* orthorhombic Nb₃V₂W₃ (space group Immm): r2SCAN volume 16.0 Å³ per atom
* monoclinic Mo₆FeRh₃N₂ (space group P2₁): r2SCAN magnetisation 0.29 T, spin polarisation at Fermi level -5 %
* Ba3MoO6 (space group P21/c): HSE06 computed least direct gap 3.71 eV, density 5.99 g/cm³, energy above competing phases 20 meV/atom
* monoclinic Na₂SrNpBr₈ (space group P2/m): r2SCAN+U computed band gap 1.49 eV
* trigonal Ac₂H₂SeS (space group P-3m1): r2SCAN energy above hull 1 meV/atom, cohesive energy 4.67 eV/atom, density 7.40 g/cm³, formation energy with spin-orbit coupling -1.798 eV/atom
* tetragonal CsEuBi (space group P4/nmm): r2SCAN+rVV10 bulk over shear modulus 2.40, longitudinal sound speed 2.09 km/s, transverse sound speed 1.08 km/s, mean sound speed 1.21 km/s, Debye temperature 100 K, minimum lattice thermal conductivity 0.18 W/(m K)
* diamond(001)/Au₃In interface: r2SCAN interface energy 4.42 J/m²
* tetragonal ZrSiO₄ (space group I4₁/amd), interstitial Br diffusion, zircon-type, charge state -1: HSE06 (remark: In r2SCAN a form with the displaced host atom further from the guest, or the host further rearranged, lies up to 1.1 eV below the lowest compact form) migration barrier (along [0 0 1]) 0.15 eV
* rhombohedral CsBrF₆ (space group R-3): r2SCAN shifted to the HSE06 gap onset of direct absorption at 1 per μm 5.26 eV, computed onset above band gap 0.00 eV, onset of direct absorption at 10 per μm 5.28 eV, direct absorption at 589 nm 0.00 per μm, efficiency of an ideal solar cell 0.5 μm thick by direct absorption 0.0 %
* tetragonal Y₁₀CuAu (space group I4/mmm): PET-OMat-S (machine-learned potential) (remark: without LO-TO splitting) highest zone-center phonon frequency 137 cm⁻¹
* monoclinic K₂Na₂Sm₄Nb₂O₁₃ (space group C2/c): r2SCAN distance to the next valence band 0.00 eV
* trigonal SrHfB₂C₂ (space group P-3m1), N substitutional on C, 1-in-8 replacement: r2SCAN substitution energy 0.99 eV